Computed values

Compound & Symmetry & Case & Method & Peak thermoelectric power factor per relaxation time at room temperature [×10¹⁰ W/(m K² s)] & Peak thermoelectric power factor per relaxation time at 600 K [×10¹⁰ W/(m K² s)] & Peak thermoelectric power factor per relaxation time at 900 K [×10¹⁰ W/(m K² s)] \\
\hline
GaTaO4 & C2/m & electrons & r²SCAN + SOC & 6.8 & 16 & 25 \\